crystal  space group  case  method  remark  result
C17H16ClNO  #4  -  r2SCAN+rVV10  -  electron density-of-states effective mass 5.4 mₑ; effective DOS Nc (T = 300 K) 3.2e+20 cm⁻³; energy of the next conduction band above the lowest one 0.09 eV; hole effective mass 3.9 mₑ; density-of-states mass md* for holes 5.7 mₑ; effective density of states in the valence band at 300 K 3.5e+20 cm⁻³
bismuth magnesium titanate  #146  -  r²SCAN  -  Bi 6s orbital occupancy per atom 1.8; mean energy of the filled bismuth 6s states measured from the valence band edge -8.16 eV; Bi 6p orbital occupancy per atom 1.3; mean energy of the filled bismuth 6p states measured from the valence band edge -3.60 eV; Ti 3d orbital occupancy per atom 2.0; mean energy of the filled titanium 3d states measured from the valence band edge -3.24 eV
BaCa2Rh  #63  -  r²SCAN  -  11 component of the elastic stiffness tensor in Voigt notation 51.1 GPa; 12 component of the elastic stiffness tensor in Voigt notation 15.7 GPa; 13 component of the elastic stiffness tensor in Voigt notation 21.5 GPa; 22 component of the elastic stiffness tensor in Voigt notation 24.8 GPa; 23 component of the elastic stiffness tensor in Voigt notation 11.3 GPa; 33 component of the elastic stiffness tensor in Voigt notation 34.6 GPa
Bi2Ge3Te6  #166  -  r2SCAN with spin–orbit coupling  The undoped crystal's own electrons and holes change the coefficient by 10 μV/K or more up to 10¹⁸ per cm³ at 300 K, up to 10²⁰ at 600 K and up to 10²⁰ at 900 K, and the second set's often at heavier doping and lower temperature too. Those values hang on the gap, and on giving electrons and holes the same relaxation time. r2SCAN usually makes a gap too narrow. HSE06 gives these bands a gap of 0.19 eV  intrinsic Saa(300 K) 120 μV/K; intrinsic Saa(600 K) 91 μV/K
Sc2(CN2)3  C2/m  -  r2SCAN with spin–orbit coupling  -  valence-band spin splitting Δv 0.00 meV; valence-band spin-splitting coefficient α 0.00 eV Å; spin splitting of the conduction band 0.00 meV; CB spin-splitting coefficient α 0.00 eV Å
1T-hafnium diselenide  -  element: Se  r2SCAN+D4  -  E_f(V_Se) at the surface 4.00 eV
hexagonal nickel selenide  #194  -  r²SCAN  -  magnetization M 0.00 μB/atom
CeBi2O4Te  #123  -  r2SCAN+U  -  total ms (with SOC) 0.02 μB per formula unit